DFT results

| crystal | space group | theory | remark | result |
|---|---|---|---|---|
| In5S5Br | Pmn21 | r2SCAN+SOC | - | intrinsic σ/τ along the a axis at 900 K 0.0029 ×10¹⁸ per Ω m s; undoped electrical conductivity over relaxation time along the b axis at 900 K 0.00082 ×10¹⁸ per Ω m s; c-axis electrical conductivity per relaxation time σ/τ of the undoped material at 900 K 0.0019 ×10¹⁸ per Ω m s |
| Ba3Bi2O6 | I4/mmm, no. 139 | r2SCAN+SOC | The undoped crystal's own electrons and holes change the coefficient by 10 μV/K or more up to 10¹⁸ per cm³ at 600 K and up to 10¹⁹ at 900 K, and the second set's often at heavier doping and lower temperature too. Those values hang on the gap, and on giving electrons and holes the same relaxation time. r2SCAN usually makes a gap too narrow. HSE06 gives these bands a gap of 1.00 eV | electrical conductivity per relaxation time σ/τ of the undoped material at 600 K 0.022 ×10¹⁸ per Ω m s; electrical conductivity per relaxation time σ/τ of the undoped material at 900 K 0.28 ×10¹⁸ per Ω m s |
| manganese tetraphosphide (MnP4) | Cc, no. 9 | r2SCAN+SOC | The undoped crystal's own electrons and holes change the coefficient by 10 μV/K or more up to 10¹⁸ per cm³ at 600 K and up to 10¹⁹ at 900 K, and the second set's often at heavier doping and lower temperature too. Those values hang on the gap, and on giving electrons and holes the same relaxation time. r2SCAN usually makes a gap too narrow. HSE06 gives these bands a gap of 1.70 eV | intrinsic σ/τ along the most conductive axis at 600 K 0.0096 ×10¹⁸ per Ω m s; intrinsic σ/τ along the most conductive axis at 900 K 0.17 ×10¹⁸ per Ω m s; intrinsic conductivity per relaxation time σ/τ at 600 K along the second most conductive axis 0.0083 ×10¹⁸ per Ω m s; intrinsic conductivity per relaxation time σ/τ at 900 K along the second most conductive axis 0.14 ×10¹⁸ per Ω m s; smallest principal value of intrinsic σ/τ at 600 K 0.0052 ×10¹⁸ per Ω m s; smallest principal value of intrinsic σ/τ at 900 K 0.085 ×10¹⁸ per Ω m s |
| ordered Hg0.5Zn0.5Se | Pmn21, no. 31 | r2SCAN+SOC | The undoped crystal's own electrons and holes change the coefficient by 10 μV/K or more up to 10¹⁸ per cm³ at 600 K and up to 10¹⁹ at 900 K, and the second set's often at heavier doping and lower temperature too. Those values, of which some even have their sign reversed, hang on the gap, and on giving electrons and holes the same relaxation time. r2SCAN usually makes a gap too narrow. HSE06 gives these bands a gap of 0.81 eV | electrical conductivity per relaxation time σ/τ of the undoped material at 300 K 0.0021 ×10¹⁸ per Ω m s; electrical conductivity per relaxation time σ/τ of the undoped material at 600 K 0.13 ×10¹⁸ per Ω m s; electrical conductivity per relaxation time σ/τ of the undoped material at 900 K 0.60 ×10¹⁸ per Ω m s |
| Ag2ZnSnTe3S | Cm, no. 8 | HSE06+SOC | - | intrinsic σ/τ along the most conductive axis at 300 K 0.00064 ×10¹⁸ per Ω m s; intrinsic σ/τ along the most conductive axis at 600 K 0.084 ×10¹⁸ per Ω m s; intrinsic σ/τ along the most conductive axis at 900 K 0.62 ×10¹⁸ per Ω m s; intrinsic conductivity per relaxation time σ/τ at 300 K along the second most conductive axis 0.00030 ×10¹⁸ per Ω m s; intrinsic conductivity per relaxation time σ/τ at 600 K along the second most conductive axis 0.046 ×10¹⁸ per Ω m s; intrinsic conductivity per relaxation time σ/τ at 900 K along the second most conductive axis 0.35 ×10¹⁸ per Ω m s |
| K4P3 | Cmcm, no. 63 | r2SCAN+SOC | The undoped crystal's own electrons and holes change the coefficient by 10 μV/K or more up to 10²¹ per cm³ at 300 K, up to 10²¹ at 600 K and up to 10²¹ at 900 K, and the second set's often at heavier doping and lower temperature too. Those values, of which some even have their sign reversed, hang on the overlap, and on giving electrons and holes the same relaxation time. r2SCAN can close a real gap. HSE06 gives these bands no gap | intrinsic σ/τ along the a axis at 300 K 100 ×10¹⁸ per Ω m s; intrinsic σ/τ along the a axis at 600 K 99 ×10¹⁸ per Ω m s; intrinsic σ/τ along the a axis at 900 K 95 ×10¹⁸ per Ω m s; undoped electrical conductivity over relaxation time along the b axis at 300 K 2.4 ×10¹⁸ per Ω m s; undoped electrical conductivity over relaxation time along the b axis at 600 K 2.5 ×10¹⁸ per Ω m s; undoped electrical conductivity over relaxation time along the b axis at 900 K 2.6 ×10¹⁸ per Ω m s |
| CsAuSe3 | C2/c, no. 15 | HSE06+SOC | - | electrical conductivity per relaxation time σ/τ of the undoped material at 900 K 0.00013 ×10¹⁸ per Ω m s |
| SiAs2Te4 | R-3m | HSE06+SOC | - | electrical conductivity per relaxation time σ/τ of the undoped material at 300 K 2.0 ×10¹⁸ per Ω m s; electrical conductivity per relaxation time σ/τ of the undoped material at 600 K 8.5 ×10¹⁸ per Ω m s |
| ordered GeTe0.5Se0.5 | R-3m, no. 166 | r2SCAN+SOC | The undoped crystal's own electrons and holes change the coefficient by 10 μV/K or more up to 10¹⁸ per cm³ at 600 K and up to 10¹⁹ at 900 K, and the second set's often at heavier doping and lower temperature too. Those values hang on the gap, and on giving electrons and holes the same relaxation time. r2SCAN usually makes a gap too narrow. HSE06 gives these bands a gap of 0.44 eV | intrinsic σ/τ along the a axis at 300 K 0.067 ×10¹⁸ per Ω m s; intrinsic σ/τ along the a axis at 600 K 1.3 ×10¹⁸ per Ω m s; intrinsic σ/τ along the a axis at 900 K 5.5 ×10¹⁸ per Ω m s; c-axis electrical conductivity per relaxation time σ/τ of the undoped material at 300 K 0.070 ×10¹⁸ per Ω m s; c-axis electrical conductivity per relaxation time σ/τ of the undoped material at 600 K 1.4 ×10¹⁸ per Ω m s; c-axis electrical conductivity per relaxation time σ/τ of the undoped material at 900 K 5.4 ×10¹⁸ per Ω m s |
| La5AgS8 | I-4, no. 82 | r2SCAN+SOC | - | intrinsic σ/τ along the a axis at 900 K 9.5e-05 ×10¹⁸ per Ω m s; c-axis electrical conductivity per relaxation time σ/τ of the undoped material at 900 K 2.3e-05 ×10¹⁸ per Ω m s |
| SrAg2SnSe4 | I222, no. 23 | HSE06+SOC | - | electrical conductivity per relaxation time σ/τ of the undoped material at 300 K 4.9e-06 ×10¹⁸ per Ω m s; electrical conductivity per relaxation time σ/τ of the undoped material at 600 K 0.0058 ×10¹⁸ per Ω m s; electrical conductivity per relaxation time σ/τ of the undoped material at 900 K 0.077 ×10¹⁸ per Ω m s |
| rutile lead dioxide | - | r2SCAN+SOC | The undoped crystal's own electrons and holes change the coefficient by 10 μV/K or more up to 10²⁰ per cm³ at 300 K, up to 10²¹ at 600 K and up to 10²¹ at 900 K, and the second set's often at heavier doping and lower temperature too. Those values, of which some even have their sign reversed, hang on the overlap, and on giving electrons and holes the same relaxation time. r2SCAN can close a real gap. HSE06 gives these bands a gap of 0.07 eV | intrinsic σ/τ along the a axis at 300 K 8.5 ×10¹⁸ per Ω m s; intrinsic σ/τ along the a axis at 600 K 14 ×10¹⁸ per Ω m s; intrinsic σ/τ along the a axis at 900 K 20 ×10¹⁸ per Ω m s; c-axis electrical conductivity per relaxation time σ/τ of the undoped material at 300 K 11 ×10¹⁸ per Ω m s; c-axis electrical conductivity per relaxation time σ/τ of the undoped material at 600 K 17 ×10¹⁸ per Ω m s; c-axis electrical conductivity per relaxation time σ/τ of the undoped material at 900 K 24 ×10¹⁸ per Ω m s |
| YCuPb | P63mc | HSE06+SOC | - | electrical conductivity per relaxation time σ/τ of the undoped material at 300 K 76 ×10¹⁸ per Ω m s; electrical conductivity per relaxation time σ/τ of the undoped material at 600 K 76 ×10¹⁸ per Ω m s; electrical conductivity per relaxation time σ/τ of the undoped material at 900 K 77 ×10¹⁸ per Ω m s |
| Ba2BiSbS5 | Cmc21, no. 36 | r2SCAN+SOC | The undoped crystal's own electrons and holes change the coefficient by 10 μV/K or more up to 10²⁰ per cm³ at 300 K, up to 10²⁰ at 600 K and up to 10²⁰ at 900 K, and the second set's often at heavier doping and lower temperature too. Those values hang on the gap, and on giving electrons and holes the same relaxation time. r2SCAN can close a real gap. HSE06 gives these bands a gap of 0.22 eV | intrinsic σ/τ along the a axis at 300 K 1.5 ×10¹⁸ per Ω m s; intrinsic σ/τ along the a axis at 600 K 4.0 ×10¹⁸ per Ω m s; intrinsic σ/τ along the a axis at 900 K 7.3 ×10¹⁸ per Ω m s; undoped electrical conductivity over relaxation time along the b axis at 300 K 1.2 ×10¹⁸ per Ω m s; undoped electrical conductivity over relaxation time along the b axis at 600 K 2.6 ×10¹⁸ per Ω m s; undoped electrical conductivity over relaxation time along the b axis at 900 K 3.7 ×10¹⁸ per Ω m s |
| ZnGa2Te3Se | P1, no. 1 | HSE06+SOC | - | intrinsic σ/τ along the most conductive axis at 900 K 0.00031 ×10¹⁸ per Ω m s; intrinsic conductivity per relaxation time σ/τ at 900 K along the second most conductive axis 0.00025 ×10¹⁸ per Ω m s; smallest principal value of intrinsic σ/τ at 900 K 0.00012 ×10¹⁸ per Ω m s |
| ordered Hg0.5Cd0.5Te0.5Se0.5 | R3m, no. 160 | HSE06+SOC | - | electrical conductivity per relaxation time σ/τ of the undoped material at 300 K 0.072 ×10¹⁸ per Ω m s; electrical conductivity per relaxation time σ/τ of the undoped material at 600 K 0.50 ×10¹⁸ per Ω m s; electrical conductivity per relaxation time σ/τ of the undoped material at 900 K 1.2 ×10¹⁸ per Ω m s |
| CaPo | Fm-3m | HSE06+SOC | - | electrical conductivity per relaxation time σ/τ of the undoped material at 600 K 4.9e-05 ×10¹⁸ per Ω m s; electrical conductivity per relaxation time σ/τ of the undoped material at 900 K 0.0045 ×10¹⁸ per Ω m s |
| Ca2N2F | C2/c, no. 15 | HSE06+SOC | - | smallest principal value of intrinsic σ/τ at 300 K 1.4 ×10¹⁸ per Ω m s; smallest principal value of intrinsic σ/τ at 600 K 1.5 ×10¹⁸ per Ω m s; smallest principal value of intrinsic σ/τ at 900 K 1.5 ×10¹⁸ per Ω m s |
| IrSi3P3 | P21, no. 4 | r2SCAN+SOC | - | electrical conductivity per relaxation time σ/τ of the undoped material at 900 K 0.00065 ×10¹⁸ per Ω m s |
| BaAu2GeSeS3 | P1, no. 1 | r2SCAN+SOC | The undoped crystal's own electrons and holes change the coefficient by 10 μV/K or more up to 10¹⁸ per cm³ at 900 K, and the second set's often at heavier doping and lower temperature too. Those values hang on the gap, and on giving electrons and holes the same relaxation time. r2SCAN usually makes a gap too narrow. HSE06 gives these bands a gap of 1.44 eV | intrinsic σ/τ along the most conductive axis at 600 K 0.00032 ×10¹⁸ per Ω m s; intrinsic σ/τ along the most conductive axis at 900 K 0.014 ×10¹⁸ per Ω m s; intrinsic conductivity per relaxation time σ/τ at 600 K along the second most conductive axis 0.00025 ×10¹⁸ per Ω m s; intrinsic conductivity per relaxation time σ/τ at 900 K along the second most conductive axis 0.011 ×10¹⁸ per Ω m s; smallest principal value of intrinsic σ/τ at 600 K 0.00023 ×10¹⁸ per Ω m s; smallest principal value of intrinsic σ/τ at 900 K 0.010 ×10¹⁸ per Ω m s |
| BaAg2SnS4 | I222 | HSE06+SOC | - | electrical conductivity per relaxation time σ/τ of the undoped material at 900 K 0.00061 ×10¹⁸ per Ω m s |
| Ca2Pd3O8 | R-3m, no. 166 | r2SCAN+SOC | The undoped crystal's own electrons and holes change the coefficient by 10 μV/K or more up to 10¹⁹ per cm³ at 900 K, and the second set's often at heavier doping and lower temperature too. Those values, of which some even have their sign reversed, hang on the gap, and on giving electrons and holes the same relaxation time. r2SCAN usually makes a gap too narrow. HSE06 gives these bands a gap of 2.78 eV; The holes are so heavy that they may hop rather than move in bands, which the calculation assumes | electrical conductivity per relaxation time σ/τ of the undoped material at 600 K 0.00014 ×10¹⁸ per Ω m s; electrical conductivity per relaxation time σ/τ of the undoped material at 900 K 0.011 ×10¹⁸ per Ω m s |
| Ag4CdSi2S7 | Cc | r2SCAN+SOC | - | intrinsic σ/τ along the most conductive axis at 900 K 0.00021 ×10¹⁸ per Ω m s; intrinsic conductivity per relaxation time σ/τ at 900 K along the second most conductive axis 0.00017 ×10¹⁸ per Ω m s; smallest principal value of intrinsic σ/τ at 900 K 0.00016 ×10¹⁸ per Ω m s |
| hexagonal sodium antimonide | - | r2SCAN+SOC | The undoped crystal's own electrons and holes change the coefficient by 10 μV/K or more up to 10¹⁸ per cm³ at 900 K, and the second set's often at heavier doping and lower temperature too. Those values hang on the gap, and on giving electrons and holes the same relaxation time. r2SCAN usually makes a gap too narrow. HSE06 gives these bands a gap of 0.85 eV | intrinsic σ/τ along the a axis at 600 K 0.0011 ×10¹⁸ per Ω m s; intrinsic σ/τ along the a axis at 900 K 0.032 ×10¹⁸ per Ω m s; c-axis electrical conductivity per relaxation time σ/τ of the undoped material at 600 K 0.0010 ×10¹⁸ per Ω m s; c-axis electrical conductivity per relaxation time σ/τ of the undoped material at 900 K 0.033 ×10¹⁸ per Ω m s |